Simulation summary

r²SCAN gives Al9Si2O16(BO3) (Cm, No. 8) an elastic stiffness constant C11 of 248 GPa, an elastic stiffness constant C12 of 120 GPa, an elastic stiffness constant C13 of 107 GPa, an elastic stiffness constant C22 of 381 GPa, an elastic stiffness constant C23 of 138 GPa and an elastic stiffness constant C33 of 245 GPa.
HSE06 gives Rb4O8ICl3 (Imm2, No. 44) an enthalpy of mixing ΔH_mix from the Cmcm end members RbO2Cl and RbO2I of 8.310 meV per atom.
r²SCAN predicts that NiPtAg4Cu10 (Pm, No. 6) (+3% strain along [001], no Poisson relaxation) has a mean distance to the closest neighbouring atom of 2.588 Å, a shortest Ag–neighbor distance in the first coordination shell of 2.657 Å and a maximum first-shell bond length around silver of 2.977 Å.
r2SCAN+rVV10 with HSE06 band edges predicts that SrTiO3(100) [Pm-3m] contacted by YCu5(10-10) [P6/mmm] (remark: this method failed a lab check: a barrier's change between two metals on one substrate) has an n-SBH of 0.10 eV and a p-SBH of 3.23 eV.
vdW-DF-cx gives Mg3Hg2Se5 (I-4m2) a formation energy from the elements of -0.79 eV atom⁻¹.
r2SCAN+rVV10 predicts that AuBi2Se (R-3m, No. 166) has a 4p-projected electron count per Se site in the occupied bands of 4.4 and a barycentre of the filled part of the Se 4p band referenced to the Fermi energy of -3.24 eV.
LDA+U gives the (001) surface of Al2V2O7 (C2/c) (14.5 Å film) a calculated energy band gap of 0.18 eV.
HSE06 gives a (101) slab of Cu2InGaSe4 (I-4, No. 82) (terminated by Cu over Se, from the bulk band edges) an E_vac − E_CBM of 4.52 eV.